Simulation summary

C$_{10}$H$_{10}$N$_2$O in P$\bar{1}$, No. 2 by r²SCAN+rVV10 shifted to the HSE06 gap -> static index of refraction (electronic only) 1.85, ion-clamped dielectric constant 3.42, n at 589 nm 1.93, Δn (long-wavelength limit) 0.590, Δn(589 nm) 0.724, Abbe number (ν$_d$) 13
CsRb(BF$_4$)$_2$ in R$\bar{3}$m, No. 166 by r²SCAN shifted to the HSE06 gap -> static index of refraction (electronic only) 1.37, ion-clamped dielectric constant 1.87, n at 589 nm 1.37, Δn (long-wavelength limit) 0.001, Δn(589 nm) 0.001, Abbe number (ν$_d$) 130
cesium difluorophosphate in Pnma, No. 62 by r²SCAN shifted to the HSE06 gap -> static index of refraction (electronic only) 1.47, ion-clamped dielectric constant 2.17, n at 589 nm 1.48, Δn (long-wavelength limit) 0.046, Δn(589 nm) 0.048, Abbe number (ν$_d$) 84
K2HBr in Pnma by r²SCAN+rVV10 shifted to the HSE06 gap -> static index of refraction (electronic only) 1.60, ion-clamped dielectric constant 2.54, n at 589 nm 1.62, Δn (long-wavelength limit) 0.007, Δn(589 nm) 0.009, Abbe number (ν$_d$) 29
KCaTiBr$_6$ in C2/c, No. 15 by r²SCAN+U+rVV10 shifted to the HSE06 gap -> static index of refraction (electronic only) 1.80, ion-clamped dielectric constant 3.23, n at 589 nm 1.85, Δn (long-wavelength limit) 0.032, Δn(589 nm) 0.039, E$_{onset}$ (direct absorption, α = 1/μm) 2.80 eV
Ca$_4$Ta$_6$O$_{19}$ in I23, No. 197 by r²SCAN shifted to the HSE06 gap -> static index of refraction (electronic only) 1.99, ion-clamped dielectric constant 3.97, n at 589 nm 2.04, Abbe number (ν$_d$) 31, E$_{onset}$ (direct absorption, α = 1/μm) 4.55 eV, calculated offset of the absorption onset above the band gap 0.23 eV
Y$_2$CrO$_5$ in Pnma, No. 62 by r²SCAN+U shifted to the HSE06 gap -> static index of refraction (electronic only) 2.01, ion-clamped dielectric constant 4.04, n at 589 nm 2.06, Δn (long-wavelength limit) 0.017, Δn(589 nm) 0.018, Abbe number (ν$_d$) 27
BaYCr2O8 in C2 by r²SCAN+U shifted to the HSE06 gap -> static index of refraction (electronic only) 2.04, ion-clamped dielectric constant 4.17, n at 589 nm 1.08, Δn (long-wavelength limit) 0.071, Δn(589 nm) 0.745, E$_{onset}$ (direct absorption, α = 1/μm) 1.79 eV
SnGe$_2$TeSe$_2$ in Cmc2$_1$, No. 36 by r²SCAN+rVV10 shifted to the HSE06 gap -> static index of refraction (electronic only) 5.06, ion-clamped dielectric constant 25.6, n at 589 nm 3.82, Δn (long-wavelength limit) 0.327, Δn(589 nm) 1.959, E$_{onset}$ (direct absorption, α = 1/μm) 0.86 eV
AgO3Se in C2/m, no. 12 by r²SCAN+rVV10 shifted to the HSE06 gap -> static index of refraction (electronic only) 2.42, ion-clamped dielectric constant 5.84, Δn (long-wavelength limit) 0.262, Δn(589 nm) 0.978, E$_{onset}$ (direct absorption, α = 1/μm) 1.61 eV
RaSeCl in Immm, No. 71 by r²SCAN+rVV10 shifted to the HSE06 gap -> static index of refraction (electronic only) 1.94, ion-clamped dielectric constant 3.76, n at 589 nm 2.00, Δn (long-wavelength limit) 0.198, Δn(589 nm) 0.243, E$_{onset}$ (direct absorption, α = 1/μm) 4.41 eV
Cs$_2$CaCe$_2$Se$_6$ in C2/m, No. 12 by r²SCAN+rVV10 shifted to the HSE06 gap -> static index of refraction (electronic only) 2.33, ion-clamped dielectric constant 5.43, n at 589 nm 2.82, Δn (long-wavelength limit) 0.226, Δn(589 nm) 0.599, E$_{onset}$ (direct absorption, α = 1/μm) 2.18 eV